Task: estimate the r2SCAN result for Fe1 Tc1 Ti2 (No. 225).
Answer: volume per atom 13.9 Å³ per atom

Q: What does LDA give for Sr2Au2ZnSi5 (Amm2)?
A: The volume per atom is 18.9 Å³ per atom.